Calculated properties

Within r2SCAN meta-GGA, ErNaS$_2$ (space group R$\bar{3}$m, No. 166) is found to have a temperature coefficient of the conduction band edge at room temperature (fixed lattice) of -0.19 meV/K, a CBM ZPR (fixed lattice) of -74 meV and a CBM renormalization at room temperature without thermal expansion of -106 meV.